Simulation summary

Q: What does MACE-MPA-0 (machine-learned potential) give for cubic HgTe (mercury(II) telluride) (space group F-43m, no. 216)?
A: The volume of the conventional unit cell (8 atoms) is 296.5 Å³.

Q: What does r²SCAN give for orthorhombic In3PAsSb (space group Imm2, no. 44)?
A: The volume of the conventional unit cell is 355.7 Å³ and the number of atoms in the cell is 12.

Task: estimate the r²SCAN result for tetragonal ordered WGe0.5Si1.5 (space group P4mm, no. 99).
Answer: volume of the conventional unit cell 82.91 Å³, number of atoms in the cell 6 and volume per atom 13.82 Å³

Q: What does PBEsol+D3(BJ) give for MgZn2SSe2 (space group I-4m2)?
A: The volume of the conventional unit cell is 261.3 Å³ and the number of formula units Z is 2.

Task: estimate the PET-OMat-S (machine-learned potential) result for rutile-type palladium difluoride.
Answer: volume of the conventional unit cell 86.23 Å³, number of atoms in the cell 6 and volume per atom 14.37 Å³

Task: estimate the SevenNet-0 (machine-learned potential) result for Ba2CaScTi2O9 (space group P-3m1).
Answer: volume of the conventional unit cell (15 atoms) 198.6 Å³

Q: What does r²SCAN give for tetragonal Mg7O8H2 (space group I4/mmm, no. 139)?
A: The volume of the conventional unit cell (34 atoms) is 300.9 Å³.

Q: What does PBEsol give for trigonal Cd2CaP2 (space group P-3m1, no. 164)?
A: The volume of the conventional unit cell (5 atoms) is 108.5 Å³.

Q: What does r²SCAN give for CoPt2Zn8 (space group Immm)?
A: The volume of the conventional unit cell (Z = 2) is 309.3 Å³ and the volume per atom is 14.06 Å³.

Task: estimate the PBE+D3(BJ) result for monoclinic GeP (germanium monophosphide) (space group C2/m, no. 12).
Answer: volume of the conventional unit cell (24 atoms) 474.4 Å³ and volume per atom 19.77 Å³

Q: What does r2SCAN+rVV10 give for monoclinic Cd2Te3O9 (space group P21/c, no. 14)?
A: The volume of the conventional unit cell (Z = 4) is 754.3 Å³ and the volume per atom is 13.47 Å³.

Q: What does PET-OMAD-S (machine-learned potential) give for tetragonal Pd2Ru2SbAs (space group P-4m2, no. 115)?
A: The volume of the conventional unit cell is 101.3 Å³, the number of atoms in the cell is 6 and the volume per atom is 16.89 Å³.

Q: What does PBE give for zinc blende SiGe?
A: The volume of the conventional unit cell is 176.5 Å³ and the number of formula units Z is 4.

Q: What does PBEsol give for tetragonal ordered MnGe0.5Sn0.5 (space group P4/mmm, no. 123) (remark: not the ground state)?
A: The volume of the conventional unit cell (4 atoms) is 56.90 Å³ and the volume per atom is 14.23 Å³.

Task: estimate the r2SCAN+rVV10 result for tetragonal MoBeZn2N4 (space group I-4, no. 82).
Answer: volume of the conventional unit cell (Z = 2) 172.5 Å³

Task: estimate the PET-OMat-S (machine-learned potential) result for LuW6Sn6 (space group P6/mmm).
Answer: volume of the conventional unit cell 258.7 Å³ and number of formula units Z 1

Q: What does r²SCAN give for tetragonal AlGa2ZnBa (space group I-4m2, no. 119)?
A: The volume of the conventional unit cell is 220.9 Å³ and the number of formula units Z is 2.

Task: estimate the r²SCAN result for orthorhombic ErCmS3 (space group Cmcm, no. 63).
Answer: volume of the conventional unit cell (20 atoms) 460.2 Å³

Q: What does Stillinger-Weber (force field) give for CdZnSe2 (space group P-4m2)?
A: The volume of the conventional unit cell (4 atoms) is 100.4 Å³ and the volume per atom is 25.11 Å³.

Q: What does r2SCAN+SOC give for orthorhombic SnMgSiO5 (space group Amm2, no. 38)?
A: The volume of the conventional unit cell is 355.3 Å³ and the number of formula units Z is 4.

Q: What does r²SCAN give for MgHfO3 (space group R3c)?
A: The volume of the conventional unit cell (hexagonal axes, 30 atoms) is 340.8 Å³.

Task: estimate the r2SCAN+rVV10 result for orthorhombic SnCu5Th (space group Pnma, no. 62).
Answer: volume of the conventional unit cell 437.9 Å³ and number of atoms in the cell 28

Task: estimate the PBE result for tetragonal Sn2Pd4Sr (space group I4/mcm, no. 140).
Answer: volume of the conventional unit cell (28 atoms) 581.6 Å³

Task: estimate the MACE-MPA-0 (machine-learned potential) result for hexagonal Hg2Na2CSe (space group P-6m2, no. 187).
Answer: volume of the conventional unit cell 136.7 Å³ and number of formula units Z 1

Q: What does rev-vdW-DF2 give for orthorhombic AuNb3 (space group Cmmm, no. 65)?
A: The volume of the conventional unit cell (8 atoms) is 142.1 Å³ and the volume per atom is 17.76 Å³.

Task: estimate the r²SCAN result for ScAgTe2 (space group P-3m1).
Answer: volume of the conventional unit cell 106.1 Å³, number of formula units Z 1 and volume per atom 26.52 Å³

Q: What does r²SCAN give for double perovskite OsFeCa2O6?
A: The volume of the conventional unit cell (Z = 2) is 226.8 Å³ and the volume per atom is 11.34 Å³.

Q: What does r²SCAN give for monoclinic Ni2FeTe4 (space group C2/m, no. 12)?
A: The volume of the conventional unit cell (14 atoms) is 279.3 Å³.

Q: What does B3LYP give for RbTbSe2 (space group R-3m)?
A: The volume of the conventional unit cell (hexagonal axes, Z = 3) is 387.5 Å³ and the volume per atom is 32.29 Å³.

Q: What does r²SCAN give for BaMgGe4 (space group P6/mmm)?
A: The volume of the conventional unit cell (6 atoms) is 140.3 Å³ and the volume per atom is 23.39 Å³.

Task: estimate the r²SCAN result for orthorhombic MoNbTa2B4 (space group Amm2, no. 38).
Answer: volume of the conventional unit cell 176.5 Å³, number of formula units Z 2 and volume per atom 11.03 Å³

Q: What does MS0 give for rhombohedral SrCs2Se2O8 (space group R-3m, no. 166)?
A: The volume of the conventional unit cell (hexagonal axes) is 714.9 Å³, the number of formula units Z is 3 and the volume per atom is 18.33 Å³.